DFT results

SrCN2 (11-20) (R-3m)/CuInS2 (101) (I-42d), fit 2 was studied in r2SCAN+rVV10 with HSE06 band edges, where its barrier height for holes going from SrCN2 to CuInS2 equals -1.01 eV and its barrier height for electrons going from CuInS2 to SrCN2 equals 2.21 eV.